First-principles data

| Crystal | Space group | System | Theory | Remark | Result |
|---|---|---|---|---|---|
| Nb2 O8 Zn1 Zr1 | P2 | electrons as charge carriers | HSE06 + spin-orbit coupling | - | highest power factor over relaxation time (300 K) 14 ×10¹⁰ W/(m K² s); highest power factor over relaxation time (600 K) 25 ×10¹⁰ W/(m K² s); highest power factor over relaxation time (900 K) 29 ×10¹⁰ W/(m K² s) |
| C3 Si2 | Imm2 | pressurized to 1 GPa | GFN1-xTB (tight binding) | - | volume 10.4 Å³/atom |
| Au1 Pt5 | P4/mmm | pressurized to 10 GPa | hybrid DFT (HSE06) | - | lowest optical phonon at the zone centre (negative if imaginary) 58.87 cm⁻¹ |
| Ag1 F6 Fe1 Na1 | P42nm | - | r²SCAN+U shifted to the HSE06 gap | - | refractive index at long wavelengths 1.70; electronic permittivity 2.88; refractive index at 589 nm 1.98; birefringence at long wavelengths 0.095; birefringence at 589 nm 0.326; onset of direct absorption at 1 per μm 2.18 eV |
| Fr2PtH2 | I4/mmm | Pd substituting for Pt, 1 in 5 | r²SCAN+rVV10 | - | substitution energy 0.35 eV |
| ordered BaZr0.5Ti0.5O3 | Fm-3m | F_{O} defect | r²SCAN with HSE06 band edges | further charges may be stable | emission width at 300 K (hole capture at charge 0) 0.64 eV |
| Ca3 Cl8 V1 | R-3m | - | r²SCAN+U+rVV10 | - | exfoliation energy 10.6 meV/Å²; exfoliation energy 48 meV/atom; layer ionisation energy 6.19 eV; layer electron affinity 2.77 eV; layer thickness between outermost nuclei 2.91 Å |
| Bi1 Y5 Zn2 | I4/mcm | - | DFT (r2SCAN) | - | states at Fermi level with spin-orbit coupling 0.63 per eV per atom |
| Sc2NiPtGa4 | Amm2 | - | DFT (r2SCAN) | - | states at Fermi level with spin-orbit coupling 0.36 per eV per atom |
| CaGa2Ge | Pnma | - | DFT (r2SCAN) | - | permittivity at 633 nm (ε1) 0.13; permittivity at 633 nm (ε2) 32 |
| Cu3Mg2SbO6 | R-3c | neutral Cu vacancy, Cu-rich | DFT (r2SCAN) | - | unrelaxed formation energy 1.52 eV |
| B2 C1 Eu1 Ni2 | I4/mmm | - | DFT (r2SCAN) | - | mean Bader basin volume (Eu) 15.8 Å³; mean Bader basin volume (Ni) 12.0 Å³; mean Bader basin volume (B) 6.6 Å³; mean Bader basin volume (C) 13.8 Å³ |
| Sb1 Sc2 Sn1 | Cmcm | - | DFT (r2SCAN) | - | energy of formation -0.89 eV/atom |
| Pd3Te2(010)/PdS2(001) junction | - | - | r²SCAN+rVV10 | this method failed a lab check: work of separation | work of separation 0.917 J/m² |
| Ni2 Pd1 Y2 | Immm | - | DFT (r2SCAN) | - | shear modulus 23.2 GPa; Young's modulus 64.9 GPa; Poisson ratio 0.40; density 7.26 g/cm³; hydrostatic bulk modulus 104 GPa; universal anisotropy index 2.0 |
| ordered LiTa0.25Nb0.75O3 | R3 | - | DFT (r2SCAN) | - | elastic constant (C11) 214 GPa; elastic constant (C12) 61.1 GPa; elastic constant (C13) 72.3 GPa; elastic constant (C33) 251 GPa; elastic constant (C44) 66.0 GPa; elastic constant (C14) -8.1 GPa |
| O4 Sr3 Zn1 (221) surface | Cmmm | O termination above 2 Sr, from the bulk band edges | DFT (r2SCAN) | - | surface ionization energy 3.75 eV |
| Al2 V2 Zr1 | P4/mbm | - | MACE-MPA-0 (machine-learned potential) | - | energy of formation -0.11 eV/atom |
| Fe1 Mn2 Mo1 O6 | P1 | - | r²SCAN+U | - | mean Bader charge (Mn) 1.55 e; mean Bader charge (Fe) 1.90 e; mean Bader charge (Mo) 2.63 e; mean Bader charge (O) -1.27 e |
| Be1 Se2 Zn1 | Pmn21 | electrons as charge carriers | r²SCAN + spin-orbit coupling | - | Seebeck coefficient at 300 K (doping 1e+18 per cm³) -306 μV/K; Seebeck coefficient at 300 K (doping 1e+19 per cm³) -149 μV/K; Seebeck coefficient at 300 K (doping 1e+20 per cm³) -138 μV/K; Seebeck coefficient at 300 K (doping 1e+21 per cm³) -63 μV/K |
| Al3 Fe1 Sb4 (101) surface | P-4m2 | - | DFT (r2SCAN) | may be polar | surface energy 0.62 J/m2 |
| In2 P4 Sn1 Zn1 | I-42m | - | hybrid DFT (HSE06) | - | computed least direct gap 1.46 eV; computed band gap with spin-orbit coupling 1.43 eV; computed least direct gap with spin-orbit coupling 1.43 eV |
| popovite (Cu5O2(AsO4)2) | - | (001) surface plane, Cu termination above O | DFT (r2SCAN) | - | tensile surface stress averaged over directions 1.0 N/m |
| Na2GeO3 | Cmc21 | - | DFT (r2SCAN) | - | strongest Raman line 803 cm-1; strongest Raman line percent of area 41; strongest Raman line efficiency 58 ×10⁻⁹ per cm per sr; total Raman efficiency 140 ×10⁻⁹ per cm per sr; mean electronic permittivity 2.57 |